HSE03 gives Cr2NiAu [P4/mmm, no. 123] a total magnetic moment per atom of 0.21 Bohr magnetons per atom.
r2SCAN+rVV10+SOC predicts that SrGe5Te6 [C2/m, no. 12] has a computed minimum vertical band gap of 0.723 eV.
DFT-PBEsol gives half-Heusler MnIrSb an electron-phonon mass enhancement parameter λ of minority-spin carriers of 0.027 and a transport EPC parameter in the minority spin channel of 0.037.
r2SCAN+U gives Ca2MnO3 [I4/mmm, no. 139] a stiffness coefficient c11 of 224 GPa, a stiffness coefficient c12 of 72.0 GPa, a stiffness coefficient c13 of 74.5 GPa, a stiffness coefficient c33 of 239 GPa, a stiffness coefficient c44 of 80.2 GPa and a stiffness coefficient c66 of 80.9 GPa.
DFT-r2SCAN gives the (111) surface of Rh2P [Fm-3m] a surface energy per unit area of 1.72 J m-2.
DFT-r2SCAN predicts that CuSO4·H2O [P-1] has a Cu-projected ⟨ω_ph⟩ of 193 1/cm, a H-projected ⟨ω_ph⟩ of 1700 1/cm, a S-projected ⟨ω_ph⟩ of 677 1/cm and an O-projected ⟨ω_ph⟩ of 502 1/cm.
DFT-HSE06 predicts that C16H14N4S2 [Pc, no. 7] has a computed bandgap of 3.94 eV.
DFT-r2SCAN predicts that Mo3Fe8Ir [P3m1] (remark: metallic, and in good metals electrons carry most of the heat) has a B/G ratio of 2.31, a longitudinal elastic wave velocity (v_l) of 5.53 km s⁻¹, a transverse sound velocity of 2.90 km s⁻¹, an average acoustic velocity of 3.24 km s⁻¹, a Debye temperature θ_D of 412 K and a minimal lattice thermal conductivity (k_min) of 1.2 W/(m K).
DFT-r2SCAN gives Fe5SiB2 [I4/mcm, no. 140] (at 300 K) a 100 × F_cubic/F_harmonic at classical thermal displacements of 14, a four-phonon scattering as a percentage of all scattering of heat-carrying phonons of 5 and a Wigner coherence term as a percentage of total κ_L of 2.
DFT-r2SCAN gives ScZr3C2Te2 [P3m1, no. 156] a Sc 3d orbital occupancy per atom of 1.8, a Zr 4d orbital occupancy per atom of 3.0, a C 2p orbital occupancy per atom of 3.4, a barycentre of the filled part of the C 2p band referenced to the Fermi energy of -2.91 eV, a Te 5s orbital occupancy per atom of 1.7 and a barycentre of the filled part of the Te 5s band referenced to the Fermi energy of -12.15 eV.
DFT-r2SCAN gives BaPtGeO6 [P312] a Ba-projected ⟨ω_ph⟩ of 87 1/cm, a Pt-projected ⟨ω_ph⟩ of 197 1/cm, a Ge-projected ⟨ω_ph⟩ of 242 1/cm and an O-projected ⟨ω_ph⟩ of 441 1/cm.
DFT-r2SCAN predicts that La2AuGa7 [P4mm, no. 99] has a reflectivity (450 nm) of 61 %, a reflectivity (550 nm) of 59 %, a reflectivity (633 nm) of 62 % and a reflectivity (650 nm) of 62 %.